Calculated properties

We ran HSE06 on Al on Si's site next to Zr on Si's site in alpha-quartz SiO2 (P3221) (remark: the host may rearrange around Al_Si–Zr_Si(+1)) and found that its association energy (positive = bound) for E_F at the VBM is 0.15 eV.